DFT results

Task: estimate the r2SCAN+rVV10 result for K3SnSb3 [Cm].
Answer: density 3.83 g/cm³, energy above competing phases 14 meV/atom and cohesive energy 2.58 eV/atom

Q: What does PBEsol give for ordered In$_{0.25}$Al$_{0.75}$P [P-4m2]?
A: The density is 3.073 g/cm³, the mean distance to the nearest neighbour is 2.393 Å, the lattice constant a is 3.938 Å, the lattice constant c is 11.14 Å and the mean distance from the Al site to its 4 nearest neighbours is 2.379 Å.

Task: estimate the PBE result for K$_{4}$BaTe$_{3}$ [I4/mcm].
Answer: density 3.42 g/cm³, energy above competing phases 95 meV/atom and cohesive energy 2.71 eV/atom

Q: What does r2SCAN give for Mn3Fe8AlS16 [P-4m2]?
A: The density is 3.73 g/cm³, the energy above competing phases is 64 meV/atom, the cohesive energy is 4.17 eV/atom and the states at Fermi level is 0.32 per eV per atom.

Q: What does PBE give for Co4CeB4 [P4_2/nmc]?
A: The density is 7.79 g/cm³, the energy above competing phases is 10 meV/atom, the cohesive energy is 5.96 eV/atom and the states at Fermi level is 0.78 per eV per atom.

Task: estimate the r2SCAN result for LiV$_{2}$WO$_{6}$ [R3].
Answer: density 6.35 g/cm³ and cohesive energy 6.04 eV/atom

Task: estimate the r2SCAN+U result for LiNbO3-type NiTiO$_{3}$.
Answer: density 5.08 g/cm³ and energy above competing phases 10 meV/atom
Experimentally, NiTiO3 (hexagonal, R-3) has a density of 5 g/cm³ (298 K).

Task: estimate the r2SCAN+rVV10 result for RuOCl$_{2}$·2H$_{2}$O [C2/m].
Answer: density 3.12 g/cm³ and cohesive energy 3.76 eV/atom

Task: estimate the r2SCAN+rVV10 result for CaMgO$_{2}$ [R-3m].
Answer: density 3.51 g/cm³, energy above competing phases 92 meV/atom and cohesive energy 5.49 eV/atom

Q: What does r2SCAN+rVV10 give for CaCrSiO4 [F222]?
A: The density is 3.73 g/cm³ and the cohesive energy is 5.98 eV/atom.

Q: What does r2SCAN+U give for Li$_{2}$Mn$_{2}$O$_{5}$ [C2]?
A: The density is 4.17 g/cm³.

Q: What does r2SCAN+D4 give for CuNbBr$_{5}$Cl [P1]?
A: The density is 4.32 g/cm³.